DFT results

Ba2HfInO6 (Fm-3m, No. 225) by DFT-r2SCAN -> theoretical band-gap energy 0.00 eV
Co2CrV3(PO4)6 (P1) by r²SCAN+U -> E_VBM − E_VBM(opposite spin) 1.73 eV, energy of the other spin channel's band edge above the conduction band minimum 0.99 eV